Simulation summary

Crystal & Symmetry & System & Functional & Quadrupole splitting (Au) [mm/s] \\
\hline
La$_{4}$Pd$_{12}$Au & Im$\bar{3}$m & 197Au Mössbauer parameters & r²SCAN & 0.00 \\